SevenNet-l3i5 (machine-learned potential) predicts that Zr2SiGeO8 (I-4m2) (+2% (110) biaxial strain) has an average volume per atom of 11.9 Å³ per atom.
HSE06 hybrid DFT predicts that Ga16YLa15O48 (R32) has an average volume per atom of 11.7 Å³ per atom.
r2SCAN+U+rVV10 gives Mg2B6O12ClF2N (P3) (spin-paired calculation) an average volume per atom of 10.5 Å³ per atom.
r2SCAN meta-GGA predicts that Mn3Zn2Ge5 (P4/mmm) has an average volume per atom of 16.3 Å³ per atom.
r2SCAN meta-GGA gives PdNiPt2Zr4 (P1) an average volume per atom of 18.5 Å³ per atom.
SevenNet-0 (machine-learned potential) predicts that CoFe5MnGe (P2/m) has an average volume per atom of 11.6 Å³ per atom.
r2SCAN meta-GGA predicts that Pd12Sn3Te (P4/mmm) has an average volume per atom of 16.2 Å³ per atom.
r2SCAN meta-GGA gives Cr5HfP3 (P21/m) an average volume per atom of 13.3 Å³ per atom.
r2SCAN meta-GGA predicts that BaRaCaSO6 (F-43m) has an average volume per atom of 13.3 Å³ per atom.
revTPSS gives perovskite Ni3MgC an average volume per atom of 10.8 Å³ per atom.
r2SCAN+rVV10 gives Sr2Ca2Bi2Se (I4/mmm) an average volume per atom of 35.3 Å³ per atom.
BEEF-vdW predicts that ZnAl (R-3m) has an average volume per atom of 16.0 Å³ per atom.